Simulation summary

Formula; Symmetry; Method; Result
chalcopyrite BeSiN2; -; PBEsol; "unit cell volume 133.4 Å³; number of formula units Z 4"
cubic Sr3Ti2Ta2O12; Pn-3m; HSE06; cell volume (Z = 2) 484.1 Å³
hexagonal HfPdBi; P-62m; PBEsol; "unit cell volume 183.2 Å³; number of formula units Z 3"
rhombohedral Ir3Au; R-3m; OFR2; "unit cell volume (hexagonal axes) 178.1 Å³; number of formula units Z 3; volume per atom 14.84 Å³"